trigonal Cd$_4$Zn$_2$STe$_5$ (space group P3m1, no. 156) / r2SCAN+D3(BJ)-ATM / electron band mass: 0.14 m0
rhombohedral Ce$_7$BBr$_{12}$ (space group R$\bar{3}$, no. 148) / r2SCAN+U / electron effective mass in the ab plane: 3.7 m0 / c-axis electron effective mass: 1.4 m0
Ca2MgAl2Si3O12 (space group P1) / r²SCAN / electron effective mass at 3° from [111]: 0.43 m0 / electron effective mass at 8° from [01$\bar{1}$]: 0.48 m0 / electron effective mass at 26° from the normal to the bc plane: 0.49 m0
Fr2LiSbBr6 (space group Fm-3m) / r2SCAN+rVV10 / avg. Bader vol. (Fr): 42.4 Å³ / avg. Bader vol. (Li): 4.0 Å³ / avg. Bader vol. (Sb): 19.7 Å³ / avg. Bader vol. (Br): 38.1 Å³
BaY4Zn5 (space group P4/mmm) / r²SCAN / mean atoms-in-molecules (AIM) charge on Ba: 0.99 e / mean atoms-in-molecules (AIM) charge on Y: 1.48 e / mean atoms-in-molecules (AIM) charge on Zn: -1.39 e
vanadomalayaite (CaVSiO$_5$) / r2SCAN+U / molecular-field ordering temperature: 24 K / T$_{CW}$: 16 K / magnon bandwidth W: 22 meV / speed of the fastest magnons: 2.7 km/s / spin-wave velocity along the slowest direction: 0.22 km/s
Ca3FeRuO8 (space group R3m) / PBEsol+DMFT / largest paramagnetic-state d-shell local moment at long times: 3.674 μB / max. instantaneous d moment: 3.843 μB
orthorhombic TiMo$_3$Se$_8$ (space group Pmm2, no. 25), P$_\text{Se}$ (site 3 of 4), 1 out of 16 / rMS-RPBEl / DOS within ~0.4 eV of E$_F$: 0.445 states/eV per atom
(100) orthorhombic BaMgS$_2$ surface (space group Pnma, no. 62), 10.7 Å thick film / GGA-PBEsol / valence band maximum below the vacuum level: 5.15 eV
Ba2SnN2 (space group Cmce) / r²SCAN / theoretical electronic band gap E$_g$ with SOC included: 0.00 eV
Sc3Ni4Si4 (space group Immm), (121) surface, ending in Ni over Si / r²SCAN / outward relaxation of surface Ni atoms relative to the slab center: -0.24 Å
trigonal Y$_3$PdAg$_2$ (space group P$\bar{3}$m1, no. 164), in the Y$_3$PdZn$_2$ lattice / HSE / theoretical energy band gap: 0.00 eV
Sm6MgGe2S14 (space group P3) / r²SCAN (remark: 4f moments left out) / magnetic moment per atom: 0.00 μB/atom
tetragonal TaPd$_9$Sb$_2$ (space group P4/mmm, no. 123), Ta$_\text{Sb}^{×}$, 24-atom host supercell / r2SCAN+SOC / DOS within ~0.4 eV of E$_F$: 0.508 states/eV per atom
SrZrGe2O7 (space group C2) / r²SCAN / modulus of hydrostatic compression: 113 GPa
Zr6PtZn (space group I4/mmm) / r²SCAN / Zr 4d projected DOS at the Fermi level (states/eV per Zr atom): 0.70 / Pt 5d projected DOS at the Fermi level (states/eV per Pt atom): 0.21 / Zn 3d projected DOS at the Fermi level (states/eV per Zn atom): 0.012